## MgSb2Te4 [R-3m], at 300 K
r²SCAN+rVV10 results
lattice thermal conductivity: 1.6 W/(m K)
isotopically pure lattice thermal conductivity: 1.6 W/(m K)
lattice thermal conductivity in 100 nm grains: 1.2 W/(m K)
lattice thermal diffusivity: 1.2 mm²/s
isochoric heat capacity: 1.30 MJ/(m³ K)
heat capacity weighted anharmonic linewidth percent of frequency: 3.8

## KSmHP3O10 [P-1], at 600 K
r2SCAN meta-GGA results
lattice thermal conductivity (a): 1.0 W/(m K)
lattice thermal conductivity (b): 0.91 W/(m K)
lattice thermal conductivity (c): 1.0 W/(m K)

## RbTbS2 [R-3m, no. 166], absolute temperature 600 K
r²SCAN+rVV10 results
lattice thermal conductivity (a): 2.4 W/(m K)
lattice thermal conductivity (b): 2.4 W/(m K)
lattice thermal conductivity (c): 1.4 W/(m K)

## NiFeO(PO4) [Pnma], at 300 K
r²SCAN+U results
lattice thermal conductivity (a): 4.0 W/(m K)
lattice thermal conductivity (b): 6.4 W/(m K)
lattice thermal conductivity (c): 4.3 W/(m K)

## CsUO3F [P21/m, no. 11], absolute temperature 300 K
r2SCAN meta-GGA results
lattice thermal conductivity: 1.5 W/(m K)
isotopically pure lattice thermal conductivity: 1.5 W/(m K)
lattice thermal conductivity in 100 nm grains: 1.3 W/(m K)
lattice thermal diffusivity: 0.83 mm²/s
isochoric heat capacity: 1.82 MJ/(m³ K)
heat capacity weighted anharmonic linewidth percent of frequency: 6.0

## AgInTeS [Cc, no. 9], absolute temperature 300 K
r²SCAN+rVV10 results
lattice thermal conductivity (a): 0.86 W/(m K)
lattice thermal conductivity (b): 0.76 W/(m K)
lattice thermal conductivity (c): 1.1 W/(m K)

## copper(II) tantalate [P-1, no. 2], absolute temperature 600 K
r2SCAN meta-GGA results
lattice thermal conductivity (a): 5.8 W/(m K)
lattice thermal conductivity (b): 5.3 W/(m K)
lattice thermal conductivity (c): 4.7 W/(m K)

## Cr2UO6 [P-31m, no. 162], absolute temperature 600 K
r²SCAN+U results
lattice thermal conductivity: 11 W/(m K)
isotopically pure lattice thermal conductivity: 11 W/(m K)
lattice thermal conductivity in 100 nm grains: 7.5 W/(m K)
lattice thermal diffusivity: 3.2 mm²/s
isochoric heat capacity: 3.44 MJ/(m³ K)
heat capacity weighted anharmonic linewidth percent of frequency: 1.6

## NaZnHP2O7 [P-1, no. 2], absolute temperature 300 K
r2SCAN meta-GGA results
lattice thermal conductivity: 1.8 W/(m K)
isotopically pure lattice thermal conductivity: 1.8 W/(m K)
lattice thermal conductivity in 100 nm grains: 1.5 W/(m K)
lattice thermal diffusivity: 0.73 mm²/s
isochoric heat capacity: 2.41 MJ/(m³ K)
heat capacity weighted anharmonic linewidth percent of frequency: 4.3

## FeTaTe3 [P21/m], at 600 K
r²SCAN+rVV10 results
lattice thermal conductivity: 2.1 W/(m K)
isotopically pure lattice thermal conductivity: 2.1 W/(m K)
lattice thermal conductivity in 100 nm grains: 1.6 W/(m K)
lattice thermal diffusivity: 1.4 mm²/s
isochoric heat capacity: 1.53 MJ/(m³ K)
heat capacity weighted anharmonic linewidth percent of frequency: 2.5

## BaPd(PO4)2 [R-3, no. 148], absolute temperature 300 K
r2SCAN meta-GGA results
lattice thermal conductivity: 4.6 W/(m K)
isotopically pure lattice thermal conductivity: 4.7 W/(m K)
lattice thermal conductivity in 100 nm grains: 3.3 W/(m K)
lattice thermal diffusivity: 2.1 mm²/s
isochoric heat capacity: 2.19 MJ/(m³ K)
heat capacity weighted anharmonic linewidth percent of frequency: 1.9

## Cs2Rb2ZnAs2 [R-3m, no. 166], absolute temperature 300 K
r²SCAN+rVV10 results
lattice thermal conductivity (a): 0.78 W/(m K)
lattice thermal conductivity (b): 0.78 W/(m K)
lattice thermal conductivity (c): 0.57 W/(m K)